First-principles data

At the r2SCAN+rVV10 level, Sr2Ag3InBi4 (P-4m2, tetragonal) shows an E_f of -0.34 eV per atom.
According to r2SCAN, Cd2Sn3O8 (C2/m, monoclinic) has a magnetic moment of 0.00 Bohr magnetons per atom.
According to r2SCAN with HSE06 band edges, a Li dopant on a Sr site in ordered Ba0.25Sr0.75O (Cmmm, orthorhombic) (site 4f at 0.25 0.25 0.5) has an emission FWHM at room temperature for electron capture in charge state 0 of 0.52 eV.
At the r2SCAN level, Sc2HfCu4Si4 (Immm) shows an absorption cross section per unit volume of a small sphere in water from 400 to 700 nm of 11 μm²/μm³ and an absorption cross section per unit volume of a small sphere in water from 700 to 1350 nm of 5.5 μm²/μm³.
At the r2SCAN+rVV10 level, amorphous Si25Ge22Te53 (remark: a learned potential made the glass; its conductivities tend to be high) shows a k_min(300 K) in the Cahill-Pohl model of 0.31 W/m-K, a high-T Cahill-Watson-Pohl minimum thermal conductivity of 0.31 W/m-K, a compressional wave velocity of 2.67 km/s and a transverse sound velocity of 1.49 km/s.
At the r2SCAN+U and HSE06 level, CaMn2F6 (P42/mnm, tetragonal) shows a low-frequency dielectric constant of 7.2.
At the HSE06 level, Tutton salt K2Ni(SO4)2·6H2O(10-2) surface (outermost layer a half-occupied layer of H, subsurface a half-occupied layer of H and H, from the bulk band edges) shows a CBM depth below vacuum of 0.85 eV.
At the PBEsol level, orthorhombic silver sulfate (Fddd, orthorhombic) (remark: without LO-TO splitting) shows a highest optical phonon frequency at Γ of 1053 cm^-1.
According to r2SCAN, LiZnBO3 (P-1, triclinic) has a V/N of 9.8 A^3/atom.
According to HSE06 with spin–orbit coupling, HfS2 (hafnium disulfide) (R-3m, rhombohedral) has a conductivity-to-relaxation-time ratio (undoped, a direction, 900 K) of 0.00030 ×10¹⁸ per Ω m s and an undoped electrical conductivity over relaxation time along the c axis at 900 K of 0.00020 ×10¹⁸ per Ω m s.
At the PBEsol level, CsLaPbF6 (P3, trigonal) shows a Debye temperature from elastic constants of 229.1 K.
According to r2SCAN+U, sarcopside-type nickel phosphate (P21/c, monoclinic) (at 600 K) has a phonon frequency below which 50% of the heat is carried of 74 cm^-1 and a phonon frequency below which 90% of the heat is carried of 161 cm^-1.
According to r2SCAN, Ti2Rh3Pd3 (Pmmm, orthorhombic) has a mean imaginary part of the interband dielectric function from 800 to 2500 nm of 35.
According to r2SCAN, TiVMn (Imma, orthorhombic) has a magnitude of CQ(V) of 3.01 MHz, a highest-frequency V NQR line of 0.644 MHz, an electric field gradient Vzz at Mn of -2.66 ×10²¹ V/m², a ηQ(Mn) of 0.22, a magnitude of CQ(Mn) of 21.2 MHz and a highest-frequency Mn NQR line of 6.30 MHz.
At the HSE06 level, Y4Te3Se (R-3m) shows a calculated bandgap energy of 0.00 eV.
According to HSE06, RbCr2SnO8 (C2/m, monoclinic) has a calculated bandgap energy of 0.00 eV.
At the r2SCAN level, Heusler Pd2MnSb (Fm-3m, cubic) (remark: has imaginary modes; without LO-TO splitting) shows a highest optical phonon frequency at Γ of 159 cm^-1.
According to PET-OMat-S (machine-learned potential), a neutral Te vacancy (site 1 of 2) in Zn4SeTe3 (Pmm2) (32-atom cell, from the pure elements) has a formation energy of 2.87 eV.
According to r2SCAN, V3CrRu4 (Pmmm) has a lightness (L*) of 82, a colour parameter a* of 0.00, a CIELAB yellow-blue coordinate b* of -2 and a chroma (C*ab) of 2.
According to r2SCAN, RbSr(CO3)F (P-6m2) (remark: signs depend on the cell's orientation) has a second harmonic generation (SHG) coefficient d22 of 2.00 pm/V.
At the SOGGA level, the (100) surface of SrTcO3 (C2/m) (18.2 Å film) shows a CBM depth below vacuum of 3.02 eV.
According to r2SCAN, filled skutterudite CeFe4P12 has a DOS effective mass md* of the conduction band of 28 m0, an effective conduction band density of states (300 K) of 3.7e+21 cm^-3, an E_CB2 − E_CB1 of 0.00 eV, an effective mass (holes) of 0.85 m0, an effective hole mass for density of states calculations of 0.91 m0 and an effective valence band density of states (300 K) of 2.2e+19 cm^-3.
At the r2SCAN level, CaCuGaGe2 (I-4m2) shows a V/N of 18.7 A^3/atom.
According to HSE06, half-Heusler HfNiSi has a calculated direct band gap of 1.62 eV, a calculated E_gap with SO coupling of 0.83 eV and a calculated minimum direct band gap with spin-orbit coupling of 1.46 eV.